Computed values

Calculations on 1T-platinum ditelluride with r2SCAN+rVV10 yield an exfoliation energy of 26.3 meV Å⁻². Calculations on 1T-hafnium diselenide (P-3m1) with r2SCAN+D4 yield an exfoliation energy of 13.7 meV Å⁻². Calculations on bismuth oxide (P4/nmm) with optB86b-vdW yield an exfoliation energy of 35.0 meV Å⁻². Calculations on Cu2WSe4 (I-42m) with vdW-DF-cx yield an exfoliation energy of 21.7 meV Å⁻².